First-principles data

* MgGeAs₂ (space group I-42d): HSEsol V/N 24.1 Å³ per atom